Computed values

Calculations on a substitutional N impurity at the Se site (N_{Se}) in Te2Se in P63mc with r2SCAN+rVV10 with HSE06 band edges yield a (-/3+) defect level above the top of the valence band of 0.34 eV and a (-/3+) defect level below the bottom of the conduction band of 0.47 eV.